Calculated properties

At the optB88-vdW level, AgCuNi2O4 in P-6m2 (remark: another spin order may be lower) shows a total magnetic moment of 1.81 μB/formula unit.

At the BEEF-vdW level, cubic V2CoMg in F-43m (remark: another spin order may be lower) shows a total magnetic moment of 2.96 μB/formula unit.

According to GGA-PBE, tetragonal Ni4Ti2V2Ge7 in I4/mmm (remark: another spin order may be lower) has a total magnetic moment of 1.3 μB/formula unit.

At the r2SCAN+D3 level, cubic CuV2S4 in Fd-3m shows a total magnetic moment of 3.00 μB/formula unit.

At the r2SCAN meta-GGA level, orthorhombic LaYCo2 in Amm2 shows a total magnetic moment of 0.00 μB/formula unit.

At the r2SCAN meta-GGA level, monoclinic SrAu4S3 in P2_1/m shows a total magnetic moment of 0.00 μB/formula unit.

At the r2SCAN meta-GGA level, orthorhombic Pu2In3Bi3 in Pmmm shows a total magnetic moment of 0.00 μB/formula unit.

At the r2SCAN meta-GGA level, orthorhombic Ge2SCl2 in Cmcm shows a total magnetic moment of 0.00 μB/formula unit.

According to r2SCAN meta-GGA, trigonal barium zirconium borate (BaZr(BO3)2) in P-31c has a total magnetic moment of 0.00 μB/formula unit.

At the r2SCAN meta-GGA level, tetragonal NaHf2Al7Si in P4/nmm shows a total magnetic moment of 0.00 μB/formula unit.

At the r2SCAN+rVV10 level, Mg2In6Sn in P-1 shows a total magnetic moment of 0.00 μB/formula unit.

According to r2SCAN meta-GGA, thortveitite-type manganese(II) pyrophosphate (remark: other calculations of this phase find no net moment) has a total magnetic moment of 10.00 μB/formula unit.

According to r2SCAN meta-GGA, Zr2Mn3Si in P63/mmc has a total magnetic moment of 0.00 μB/formula unit.

According to GGA-PBE, orthorhombic copper zinc silicon sulfide (Cu2ZnSiS4) in Pmn2_1 has a total magnetic moment of 0.00 μB/formula unit.

At the r2SCAN+rVV10 level, KY2InSe4 in P2/m shows a total magnetic moment of 0.00 μB/formula unit.

At the r2SCAN meta-GGA level, tetragonal BaBiSbSe2 in P4/nmm shows a total magnetic moment of 0.00 μB/formula unit.

At the HSE06+D3 level, orthorhombic Zn(NH3)2I2 in Fmm2 shows a total magnetic moment of 0.00 μB/formula unit.

At the r2SCAN+rVV10 level, monoclinic TlGeAsO6 in P2/m shows a total magnetic moment of 0.00 μB/formula unit.

According to r2SCAN+rVV10, VMo4B2As in I4/mcm has a total magnetic moment of 0.00 μB/formula unit.

At the HSE06+D3 level, LaOSe in Cmce shows a total magnetic moment of 0.00 μB/formula unit.

According to r2SCAN+U, monoclinic Sr7PbW16O48 in C2/m (remark: the magnetic order is undecided) has a total magnetic moment of 16.00 μB/formula unit.

According to r2SCAN+rVV10, LiInP2 in P-421m has a total magnetic moment of 0.00 μB/formula unit.

At the r2SCAN meta-GGA level, tetragonal Sc5In7Pb8 in I4/m shows a total magnetic moment of 0.00 μB/formula unit.

At the rev-vdW-DF2 level, tetragonal Zr3Te2 in I4/mmm shows a total magnetic moment of 0.00 μB/formula unit.